| Compound | Space group | Case | Theory | Remark | Result | experiment |
|---|---|---|---|---|---|---|
| SmLaSiO5 | P212121 | - | r2SCAN | 4f levels left out | calculated smallest valence-to-conduction band separation at the same k-point 5.22 eV | - |
| Ta4Ca5O15 | P-3c1 | electron transport | HSE06 + SOC | - | thermopower at room temperature for a doping level of 1e+18 cm⁻³ -547 μV K⁻¹; thermopower at room temperature for a doping level of 1e+19 cm⁻³ -350 μV K⁻¹; thermopower at room temperature for a doping level of 1e+20 cm⁻³ -166 μV K⁻¹; thermopower at room temperature for a doping level of 1e+21 cm⁻³ -104 μV K⁻¹ | - |
| nickel monoaluminide (110)/ruthenium diboride-type ruthenium diboride (210) interface | - | - | r2SCAN+rVV10 | - | interface separation energy 3.11 J/m²; min(W_sep, 2γ_metal) 3.11 J/m²; wetting angle 56 deg; interfacial spacing d 1.30 Å | - |
| CdZn3SeS3 | Amm2 | - | r2SCAN | - | electron effective mass 0.17 mₑ | - |
| AuTi4C2Sb | P-6m2 | - | r2SCAN | - | g(EF) 0.55 per eV per atom | - |
| Hf2InN | R3m | - | PBEsol | - | ρ(300 K) 23.0 uOhm cm | - |
| Co5Pt2Ni | R3m | Cu substituting for Co (site 3 of 5), 20% Cu | v2-sregTM | - | average DOS within approximately ±0.4 eV of the Fermi level 0.997 states/eV per atom; spin polarization P close to the Fermi level -61.57 %; total spin magnetic moment of the cell 8.24 Bohr magnetons; largest single-site spin moment (m_max) 1.916 Bohr magnetons | - |
| Mn2Pd3CuIn2 | R3m | - | r2SCAN | - | nearest-neighbour bond length d(Mn–Cu) 2.69 Å; nearest-neighbour bond length d(Pd–In) 2.72 Å; nearest-neighbour bond length d(Cu–In) 2.73 Å; nearest-neighbour bond length d(Mn–Pd) 2.73 Å | - |
| Cu2CaO3 | Pmmn | Pd replacing Cu (Pd(Cu)), 1 in 16 | HSE06 | doubtful: it includes the strain energy of another functional's geometry | energy of substitution 0.00 eV | - |
| Ag3Hg2In3Te8 | P-4 | holes | r2SCAN + SOC | The undoped crystal's own electrons and holes change the coefficient by 10 μV/K or more up to 10¹⁸ per cm³ at 300 K, up to 10¹⁹ at 600 K and up to 10¹⁹ at 900 K, and the second set's often at heavier doping and lower temperature too. Those values, of which some even have their sign reversed, hang on the gap, and on giving electrons and holes the same relaxation time. r2SCAN usually makes a gap too narrow. HSE06 gives these bands a gap of 0.48 eV | thermopower at 900 K for a doping level of 1e+18 cm⁻³ -75 μV K⁻¹; thermopower at 900 K for a doping level of 1e+19 cm⁻³ 77 μV K⁻¹; thermopower at 900 K for a doping level of 1e+20 cm⁻³ 206 μV K⁻¹; thermopower at 900 K for a doping level of 1e+21 cm⁻³ 80 μV K⁻¹ | - |
| Sn5Fe3Y2 | C2/m | - | r2SCAN | - | g(EF) 0.42 per eV per atom | - |
| MnTaGe | P-62m | - | r2SCAN | - | bulk resistivity times mean free path along the axis where the product is largest 26.8 ×10⁻¹⁶ Ω m²; spin polarisation of the current -45 % | - |
| chalcopyrite AgGaSe2 | I-42d | - | HSE06 | - | calculated max. energy gap near EF 1.389 eV; calculated HOMO-LUMO energy gap ΔEHL 1.389 eV | band gap = 1.83 eV (direct) |
| AlZn2Au8 | C2/m | - | r2SCAN | - | imaginary part of the dielectric constant due to interband transitions at 0.5 eV 103; imaginary part of the dielectric constant due to interband transitions at 0.75 eV 54; imaginary part of the dielectric constant due to interband transitions at 1 eV 36; imaginary part of the dielectric constant due to interband transitions at 1.25 eV 28; imaginary part of the dielectric constant due to interband transitions at 1.5 eV 21; imaginary part of the dielectric constant due to interband transitions at 2 eV 13 | - |
| m-zirconia | - | Ta replacing Zr (Ta(Zr)) | HSE06 | shallow levels aren't counted | highest stable charge state 1 e; min. stable charge state 0 e | - |
| ZnAu6Ni | P4/mmm | - | r2SCAN | - | reflectance (λ = 450 nm) 52 %; reflectance (λ = 550 nm) 63 %; reflectance (λ = 633 nm) 71 %; reflectance (λ = 650 nm) 72 % | - |
| dysprosium dihydride (111)/dizirconium silicide (101) interface | - | - | r2SCAN+rVV10 | - | work of separation per unit area 1.88 J/m²; minimum atom–atom distance between film and substrate 2.03 Å; Φ(DyH2) − Φ(Zr2Si) -0.445 eV | - |
| P4mm BaTiO3(100) on P4/nmm ThOS(001) | - | - | r2SCAN+rVV10 | - | work of separation per unit area 0.862 J/m²; minimum atom–atom distance between film and substrate 2.60 Å | - |
| ZnCaGe(10-10) | P63/mmc | terminated by a half-occupied layer of Ca, with ZnGe beneath | r2SCAN | - | work function Φ 2.03 eV | - |
| Pd5SnP | P4/mmm | - | r2SCAN | - | ρ(300 K) 20.0 uOhm cm | - |
| SnAu3Y2 | Pmm2 | - | r2SCAN | - | Y-4d N(EF) per eV per Y atom 0.73; Au-5d N(EF) per eV per Au atom 0.055; Sn-5s N(EF) per eV per Sn atom 0.028; Sn-5p N(EF) per eV per Sn atom 0.29 | - |
| EuLi2SiO4 | P3121 | - | r2SCAN | - | shear modulus G 61.2 GPa; elastic modulus 152 GPa; negative ratio of transverse to axial strain 0.24; crystal density 4.77 g/cm^3; B 97.7 GPa; universal anisotropy index (5G_V/GR + KV/KR − 6) 0.11 | - |
| ReMo2WS8 | Cm | nanosheet, 1 layer | optB88-vdW | - | average DOS within approximately ±0.2 eV of the Fermi level 0.378 states/eV per atom | - |
| bismuth tantalate (BiTaO4) | Pnna | N replacing O (N(O)), site 8e at 0.08 0.1 0.91 | HSE06 | further charges may be stable | E(+3/−1) - E_VBM 1.72 eV; E_CBM - E(+3/−1) 2.73 eV | - |
| ordered Hf0.875Zr0.125O2 | P1 | Al replacing Hf (Al(Hf)), site 1a at 0.53 0.03 0.56 | r2SCAN with HSE06 band edges | - | luminescence band width at room temperature for capture of an electron by the defect with charge 0 0.69 eV | - |
| Sc(SeO3)(OH) | P-1 | - | r2SCAN | - | E_hull 0.0 meV atom⁻¹; cohesive energy of the solid 4.88 eV/atom; crystal density 3.55 g/cm^3 | - |
| Al2Ni4Y3 | C2/m | - | r2SCAN | - | average net Bader charge per Y atom 1.57 e; average net Bader charge per Ni atom -1.70 e; average net Bader charge per Al atom 1.04 e | - |
| ordered MoTe0.5Se1.5 | P3m1 | at 300 K | r2SCAN+rVV10 | - | median group velocity vg of the heat carriers in the direction of maximum thermal conductivity 2.3 km/s; τ_median of heat carriers along the axis of largest κ 32 ps | - |
| beryllium selenide (110)/AlInP2 (100) [zincblende (110)] interface | - | - | r2SCAN+rVV10 | - | work of separation per unit area 0.297 J/m²; minimum atom–atom distance between film and substrate 2.15 Å; interface dipole potential -0.328 eV | - |
| UTlRbO4 | I4mm | - | r2SCAN | - | effective mass of electrons in the (001) plane 36 mₑ | - |
| Al2MgSiN4 | I-42m | - | r2SCAN | - | crystal density 3.21 g/cm^3; formation energy ΔEcp relative to the most competing phases 43 meV atom⁻¹; cohesive energy of the solid 5.55 eV/atom | - |
| Cu5Ni5Sr2 | Pmmm | - | r2SCAN | - | stiffness coefficient c11 221 GPa; stiffness coefficient c12 83.1 GPa; stiffness coefficient c13 70.5 GPa; stiffness coefficient c22 171 GPa; stiffness coefficient c23 77.6 GPa; stiffness coefficient c33 165 GPa | - |